Simulation summary

formula, symmetry, method, result
SrCoSi, P4/nmm, PBEsol, unit cell volume 131.3 Å³; number of atoms in the cell 6
HfZr3S6, C2/m, SevenNet-l3i5 (machine-learned potential), unit cell volume (20 atoms) 408.2 Å³